At the r2SCAN+rVV10 level, Ca3YSc3Te8 [R-3m, #166] shows a width of the hyperbolic region of 0.08 eV and a mean ε2 over 800–2500 nm (interband only, no Drude term) of 0.85.